## In2V2Te5 (P-6m2)
r2SCAN+rVV10 results
ΔE_f: -0.43 eV per atom

## FeTa₂Te₆ (P1̄, No. 2)
r2SCAN+rVV10 results
magnetic moment per atom: 0.00 μB per atom

## MoSSe monolayer (S side down) in contact with Pt(111)
r2SCAN+rVV10 results
work of adhesion W_adh for rigid separation: 1.229 J/m²
interlayer distance: 2.338 angstrom
WF of the contact: 5.805 eV
vacuum level (VL) shift due to the added sheet: -1.411 eV

## La₂YHfP₄ (P2/m, No. 10)
r²SCAN results
imaginary part of the interband dielectric function at 3 eV: 9.7
imaginary part of the interband dielectric function at 5 eV: 9.6